* hexagonal NbHTe2 (P6_3/mmc, No. 194): r2SCAN+rVV10 unit cell volume (8 atoms) 167.7 Å³
* rhombohedral In2Ga2BAs5 (R3m, No. 160): DFT-r2SCAN unit cell volume (hexagonal axes) 697.2 Å³, number of formula units Z 3
* monoclinic NaMnSe2 (Pm, No. 6): r2SCAN+rVV10 unit cell volume (Z = 2) 196.1 Å³
* monoclinic Sr3Ca3HfO8 (C2/m, No. 12): MACE-MPA-0 (machine-learned potential) volume of the conventional unit cell (30 atoms) 488.4 Å³
* tetragonal Ti2NbN3 (I4/mmm, No. 139): DFT (LDA) cell volume V 114.6 Å³, number of formula units Z 2
* tetragonal BeCu2GeSe4 (I-4, No. 82): PET-OMat-S (machine-learned potential) unit cell volume 333.0 Å³, number of atoms in the cell 16
* hexagonal YNiIr4 (P6/mmm, No. 191): DFT-r2SCAN volume of the conventional unit cell 196.7 Å³, number of formula units Z 2
* rhombohedral ordered CdS0.8Se0.2 (R3m, No. 160): r2SCAN+D4 volume of the unit cell (hexagonal axes) 772.6 Å³, number of atoms in the cell 30, volume per atom 25.75 Å³
* trigonal Pb2Bi2S5 (P-3m1, No. 164): rev-vdW-DF2 unit cell volume (18 atoms) 461.8 Å³
* cubic BaPt4Cd (F-43m, No. 216): AM05 unit-cell volume (24 atoms) 455.0 Å³, volume per atom 18.96 Å³
* pyrite-type manganese diselenide: PBE+D3 (remark: D3 may have made this false) cell volume V (Z = 4) 223.3 Å³, volume per atom 18.61 Å³
* trigonal Ir2In3 (P-3m1, No. 164): optB88-vdW cell volume (5 atoms) 101.2 Å³, volume per atom 20.25 Å³
* tetragonal HgSnBi (I4mm, No. 107): PBEsol+D3 (remark: doubtful: it relaxed to a cell whose proportions differ from the given one's by over 8%) conventional cell volume 156.3 Å³, number of atoms in the cell 6
* tetragonal copper aluminate (I4_1/amd, No. 141): r2SCAN+U cell volume V 261.5 Å³, number of atoms in the cell 28
* orthorhombic manganese(III) phosphate (Cmcm, No. 63): DFT-PBE unit cell volume (Z = 4) 268.9 Å³
* tetragonal NaMgBN2 (I-4m2, No. 119): OFR2 volume of the conventional unit cell (10 atoms) 146.9 Å³
* tetragonal barium chromate (I4_1/a, No. 88): DFT-PBEsol unit-cell volume 366.7 Å³, number of atoms in the cell 24
* PbTiO3 (R3m): DFT-PBE unit-cell volume (hexagonal axes, 15 atoms) 194.0 Å³
* orthorhombic lanthanum aluminate (Imma, No. 74): DFT-r2SCAN conventional cell volume (Z = 4) 218.2 Å³, volume per atom 10.91 Å³
* Ba2YSnO6 (Fm-3m): DFT-r2SCAN cell volume V (40 atoms) 623.6 Å³, volume per atom 15.59 Å³
* tetragonal RhSn2 (I4/mcm, No. 140): PET-OMat (a learned potential that was trained on PBE), at its own relaxed structure and not DFT's cell volume (12 atoms) 242.8 Å³
* rhombohedral Sb4SeTe5 (R-3m, No. 166): optB88-vdW unit cell volume (hexagonal axes) 1000 Å³, number of formula units Z 3
* tetragonal In3P2Sb (I-4m2, No. 119): DFT-PBEsol unit cell volume (12 atoms) 339.1 Å³, volume per atom 28.26 Å³
* trigonal AgTiS2 (P-3m1, No. 164): PET-MAD-S 1.6 (machine-learned potential) cell volume V 69.92 Å³, number of atoms in the cell 4, volume per atom 17.48 Å³
* triclinic Tl4Al2SiTe2S5 (P-1, No. 2): r2SCAN+rVV10 cell volume V 748.2 Å³, number of atoms in the cell 28
* BaGa3Mg (I4mm): PET-OMAD-S (machine-learned potential) unit cell volume 233.7 Å³, number of formula units Z 2, volume per atom 23.37 Å³
* monoclinic PbGe3SSe3 (Cm, No. 8): DFT-r2SCAN unit cell volume (Z = 2) 397.5 Å³
* monoclinic NiCr2Se2S2 (C2/m, No. 12): DFT-r2SCAN unit cell volume 248.5 Å³, number of atoms in the cell 14
* SnO (Pca21): r2SCAN+rVV10 unit cell volume (Z = 4) 152.2 Å³, volume per atom 19.02 Å³
* tetragonal Rb2NiBr5 (I4mm, No. 107): MS1 unit cell volume (16 atoms) 578.9 Å³, volume per atom 36.18 Å³
* CaYS2 (C2/m): SG4 conventional cell volume (8 atoms) 168.4 Å³
* rhombohedral tin diselenide (R-3m, No. 166): vdW-DF-cx volume of the unit cell (hexagonal axes) 244.6 Å³, number of atoms in the cell 9, volume per atom 27.18 Å³